First-principles data

tetragonal ScZrAl [I4mm]; DFT-r2SCAN; formation energy -0.32 eV atom⁻¹
orthorhombic ZrTiPbN2 [Cmcm]; DFT-r2SCAN; formation energy -1.12 eV atom⁻¹
HgZnTe (Hg fraction 0.114) [F-43m], randomly mixed alloy; r2SCAN+rVV10; formation energy -0.49 eV atom⁻¹
orthorhombic ZrZnSi [Pnma]; DFT-r2SCAN; formation energy -0.62 eV atom⁻¹